DFT results

[PBEsol+DMFT] Ti3S2Se4 (P-3m1): electronic specific heat coefficient = 4.932 mJ/(mol K²)
[r²SCAN] FePt3O8 (P6_3mc): convex hull distance ΔE_hull = 94 meV atom⁻¹, cohesive energy per atom = 4.43 eV per atom, density of states at the Fermi level = 0.18 per eV per atom, bare electronic specific heat coefficient γ = 5.2 mJ/(mol K²), ρ = 9.09 g/cm³, formation energy E_f calculated with spin–orbit coupling (SOC) = -0.753 eV per atom
[PBEsol] YVO4 (I41/amd): softest optical mode frequency at q = 0 (negative if unstable) = 88.46 cm-1, mean linear expansion coefficient α at 300 K = 3.825 10⁻⁶/K, Grüneisen coefficient at a temperature of 300 K = 0.665, Cp at 300 K = 111.72 J/(mol K), entropy at 298.15 K = 115.44 J/(mol K) [measured: linear thermal expansion coefficient = 7.3 10⁻⁶/K, heat capacity = 104 J/(mol K) (single crystal, 300 K)]
[r²SCAN+rVV10] glassy Hf0.56Y0.34Ta0.1Ox (remark: a learned potential made the glass): vibrational entropy at 300 K = 2.51 k_B per atom, zero point energy EZP = 65.3 meV atom⁻¹
[r²SCAN] SrRhGa4 (Cmcm): convex hull distance ΔE_hull = 90 meV atom⁻¹, cohesive energy per atom = 3.61 eV per atom, density of states at the Fermi level = 0.39 per eV per atom, bare electronic specific heat coefficient γ = 5.58 mJ/(mol K²), ρ = 6.72 g/cm³
[r²SCAN] KIr2O6 (P-31m): convex hull distance ΔE_hull = 27 meV atom⁻¹, cohesive energy per atom = 4.56 eV per atom, density of states at the Fermi level = 0.13 per eV per atom, bare electronic specific heat coefficient γ = 2.70 mJ/(mol K²), ρ = 6.25 g/cm³, formation energy E_f calculated with spin–orbit coupling (SOC) = -1.021 eV per atom
[r²SCAN+rVV10] glassy Se0.61Ge0.25As0.14 (remark: a learned potential made the glass): vibrational entropy at 300 K = 4.80 k_B per atom, zero point energy EZP = 28.1 meV atom⁻¹
[PBEsol+DMFT] Mo2RhPt (P4/mmm): electronic specific heat coefficient = 7.928 mJ/(mol K²)
[r²SCAN] Cu2ZrGe (Cmcm): convex hull distance ΔE_hull = 98 meV atom⁻¹, cohesive energy per atom = 4.72 eV per atom, density of states at the Fermi level = 0.33 per eV per atom, bare electronic specific heat coefficient γ = 3.12 mJ/(mol K²), ρ = 8.00 g/cm³
[PBEsol+DMFT] CrFe5Pd2 (I4/mmm): electronic specific heat coefficient = 119.44 mJ/(mol K²)
[r²SCAN] HfCuAl (Amm2): convex hull distance ΔE_hull = 58 meV atom⁻¹, cohesive energy per atom = 5.00 eV per atom, density of states at the Fermi level = 0.55 per eV per atom, bare electronic specific heat coefficient γ = 3.87 mJ/(mol K²), ρ = 9.41 g/cm³, formation energy E_f calculated with spin–orbit coupling (SOC) = -0.384 eV per atom
[r²SCAN+U] Sr7Mn4O15 (P2_1/c): molar heat capacity at constant volume at 50 K = 91 J/(mol K), molar heat capacity at constant volume at 100 K = 231 J/(mol K), molar heat capacity at constant volume at 200 K = 421 J/(mol K), molar heat capacity at constant volume at 298 K = 515 J/(mol K), molar heat capacity at constant volume at 600 K = 608 J/(mol K), molar heat capacity at constant volume at 1000 K = 634 J/(mol K)
[PBEsol+DMFT] Ni3AuSn2Bi (P1): electronic specific heat coefficient = 10.059 mJ/(mol K²)
[PBEsol+DMFT] CrIrCo2 (Cmcm), (001) facet, 6.0 Å film: electronic specific heat coefficient = 22.436 mJ/(mol K²)
[PBEsol+DMFT] TiGaSi (Cmcm): electronic specific heat coefficient = 4.197 mJ/(mol K²)
[r²SCAN] Ba2NiPd3Sb4 (P-4m2): convex hull distance ΔE_hull = 25 meV atom⁻¹, cohesive energy per atom = 3.90 eV per atom, density of states at the Fermi level = 0.54 per eV per atom, bare electronic specific heat coefficient γ = 12.8 mJ/(mol K²), ρ = 7.87 g/cm³, formation energy E_f calculated with spin–orbit coupling (SOC) = -0.771 eV per atom